First-principles data

Within HSE06 hybrid DFT, beta-hafnium nitride bromide is found to have a theoretical min. direct gap of 3.47 eV.
Within HSE06 hybrid DFT, trigonal Br6 Ca1 Ce1 Na1 (P-31c, no. 163) is found to have a theoretical min. direct gap of 4.82 eV.
triclinic C15H11NOS2 (P-1, no. 2) was studied in HSE06 hybrid DFT, where its theoretical min. direct gap equals 3.06 eV and its theoretical band gap including spin-orbit coupling equals 3.04 eV.
Within HSE06 hybrid DFT, monoclinic Ca1 Co1 O6 Si2 (C2/c, no. 15) is found to have a theoretical min. direct gap of 4.76 eV.
Within HSE06 hybrid DFT, monoclinic Ca1 Dy14 S18 Se6 Zr1 (C2, no. 5) (remark: 4f levels left out) is found to have a theoretical min. direct gap of 1.38 eV.
triclinic Cu3 Ge5 K2 O14 (P-1, no. 2) was studied in HSE06 hybrid DFT, where its theoretical min. direct gap equals 3.75 eV.
Within HSE06 hybrid DFT, orthorhombic Ca1 Mg1 P2 Sr1 (Cmc21, no. 36) is found to have a theoretical min. direct gap of 2.04 eV.
Within HSE06 hybrid DFT, orthorhombic Cd1 Li1 O4 P1 (Pna21, no. 33) is found to have a theoretical min. direct gap of 5.24 eV and a theoretical band gap including spin-orbit coupling of 5.23 eV.
Within HSE06 hybrid DFT, trigonal Cs1 O6 Rh1 Te1 (P312, no. 149) is found to have a theoretical min. direct gap of 1.87 eV.
rhombohedral F6 Pu1 Rb1 (R-3, no. 148) was studied in r2SCAN meta-GGA, where its theoretical min. direct gap equals 1.62 eV and its theoretical band gap including spin-orbit coupling equals 1.56 eV.
Within HSE06 hybrid DFT, orthorhombic F1 O3 V2 (Cmcm, no. 63) is found to have a theoretical min. direct gap of 2.70 eV.
Within HSE06 hybrid DFT, orthorhombic Ba2 F8 Zr1 (Pnma, no. 62) is found to have a theoretical min. direct gap of 8.47 eV and a theoretical band gap including spin-orbit coupling of 8.46 eV.
trigonal Nb1 O6 Pb1 Ta1 (P-31c, no. 163) was studied in r2SCAN meta-GGA, where its theoretical min. direct gap equals 2.97 eV and its theoretical band gap including spin-orbit coupling equals 2.56 eV.
orthorhombic Al1 Ca2 Ga1 O5 (Ima2, no. 46) was studied in HSE06 hybrid DFT, where its theoretical min. direct gap equals 4.48 eV and its theoretical band gap including spin-orbit coupling equals 4.48 eV.
Within HSE06 hybrid DFT, trigonal Ag2 S6 Sc2 Ti1 (P-31m, no. 162) is found to have a theoretical min. direct gap of 1.68 eV and a theoretical band gap including spin-orbit coupling of 1.24 eV.
orthorhombic Fe1 Mg3 O4 (Fmmm, no. 69) was studied in HSE06 hybrid DFT, where its theoretical min. direct gap equals 3.33 eV.
LiAg2PS4 (I-4) was studied in HSE06 hybrid DFT, where its theoretical min. direct gap equals 3.24 eV and its theoretical band gap including spin-orbit coupling equals 2.85 eV.
Rb2KGaAs2 (Ibam) was studied in HSE06 hybrid DFT, where its theoretical min. direct gap equals 1.27 eV and its theoretical band gap including spin-orbit coupling equals 1.23 eV.
tetragonal Ba3 Cl2 In2 O5 (I4/mmm, no. 139) was studied in HSE06 hybrid DFT, where its theoretical min. direct gap equals 3.86 eV and its theoretical band gap including spin-orbit coupling equals 2.93 eV.
tetragonal Li1 S1 Tl1 (P4/nmm, no. 129) was studied in HSE06 hybrid DFT, where its theoretical min. direct gap equals 1.98 eV, its theoretical band gap including spin-orbit coupling equals 1.37 eV and its theoretical direct band gap with SOC equals 1.89 eV.
orthorhombic Er1 H2 K3 O10 Si3 (Pnma, no. 62) was studied in HSE06 hybrid DFT (remark: 4f levels left out), where its theoretical min. direct gap equals 6.54 eV.
rhombohedral manganese(IV) carbonate (R-3, no. 148) was studied in HSE06 hybrid DFT, where its theoretical min. direct gap equals 3.24 eV.
Within HSE06 hybrid DFT, rhombohedral Cl6 Cu1 Na2 Rh1 (R3, no. 146) is found to have a theoretical min. direct gap of 2.24 eV and a theoretical band gap including spin-orbit coupling of 1.91 eV.
orthorhombic ordered BeTe0.5Se0.5 (Pna21, no. 33) was studied in HSE06 hybrid DFT, where its theoretical min. direct gap equals 3.45 eV.